formula & symmetry & system & theory & result \\
\hline
NiFeO(PO$_4$) & #15 & transition: Néel & r2SCAN+U fit to orders, mean field & mean-field Néel temperature by the fit to orders 361 K \\
Cr$_2$TaO$_6$ & #12 & transition: Néel & r2SCAN+U+rVV10 fit to orders & mean-field Néel temperature by the fit to orders 628 K; Curie-Weiss temperature by the fit to orders 628 K; magnon bandwidth by the fit to orders 242 meV \\
RbMnCl3 & Pm-3m & - & r2SCAN+U+rVV10 fit to orders, mean field & mean-field Néel temperature by the fit to orders 150 K \\
Ni3O4 & Cmmm & transition: Néel & r2SCAN+U fit to orders & mean-field Néel temperature by the fit to orders 407 K; Curie-Weiss temperature by the fit to orders -426 K; magnon bandwidth by the fit to orders 111 meV; magnon speed by the fit to orders 39.9 km/s \\
Cs$_2$CrI$_4$ & #123 & - & r2SCAN+rVV10 fit to orders, mean field & mean-field Néel temperature by the fit to orders 25 K \\
Cu$_2$FeVO$_4$ & #11 & transition: Néel & r2SCAN+U fit to orders & mean-field Néel temperature by the fit to orders 147 K; Curie-Weiss temperature by the fit to orders -74 K; magnon bandwidth by the fit to orders 44 meV; magnon speed by the fit to orders 4.1 km/s \\
Cs$_2$MnO$_2$ & #139 & transition: Néel & r2SCAN+rVV10 fit to orders, mean field & mean-field Néel temperature by the fit to orders 287 K \\
Li$_2$MnTeSe & #24 & transition: Néel & r2SCAN fit to orders & mean-field Néel temperature by the fit to orders 321 K; Curie-Weiss temperature by the fit to orders -343 K; magnon bandwidth by the fit to orders 34 meV; magnon speed by the fit to orders 14.8 km/s \\
Li$_3$NiMn$_2$F$_{12}$ & #109 & transition: Néel & r2SCAN+U fit to orders & mean-field Néel temperature by the fit to orders 62 K; Curie-Weiss temperature by the fit to orders -18 K; magnon bandwidth by the fit to orders 19 meV; magnon speed by the fit to orders 0.9 km/s \\
RbFeZnP2 & Cccm & transition: Néel & r2SCAN fit to orders, mean field & mean-field Néel temperature by the fit to orders 2149 K \\
Mn$_2$CrCl$_6$ & #58 & transition: Néel & r2SCAN+U fit to orders, mean field & mean-field Néel temperature by the fit to orders 97 K \\
TlCoF$_6$ & #225 & transition: Néel & r2SCAN+U fit to orders, mean field & mean-field Néel temperature by the fit to orders 78 K \\
LaNiO$_2$(OH) & #26 & transition: Néel & r2SCAN+U fit to orders & mean-field Néel temperature by the fit to orders 301 K; Curie-Weiss temperature by the fit to orders -314 K; magnon bandwidth by the fit to orders 78 meV; magnon speed by the fit to orders 29.4 km/s \\
Sr$_2$GeTcO$_6$ & #13 & transition: Néel & r2SCAN fit to orders & mean-field Néel temperature by the fit to orders 1315 K; Curie-Weiss temperature by the fit to orders -1622 K; magnon bandwidth by the fit to orders 253 meV; magnon speed by the fit to orders 94.2 km/s \\
NiMnO$_2$ & #166 & transition: Néel & r2SCAN+U fit to orders & mean-field Néel temperature by the fit to orders 381 K; Curie-Weiss temperature by the fit to orders -360 K; magnon bandwidth by the fit to orders 92 meV; magnon speed by the fit to orders 19.1 km/s \\
BiCoF$_6$ & #13 & transition: Néel & r2SCAN+U fit to orders & mean-field Néel temperature by the fit to orders 50 K; Curie-Weiss temperature by the fit to orders -60 K; magnon bandwidth by the fit to orders 7 meV; magnon speed by the fit to orders 5.4 km/s \\